{"compound": "IrBrCl₃", "space_group": "Cc", "method": "r²SCAN+rVV10", "magnitude of the Ir spin magnetic moment with spin-orbit coupling [Bohr magnetons]": 0.26, "magnitude of the Br spin magnetic moment with spin-orbit coupling [Bohr magnetons]": 0.13}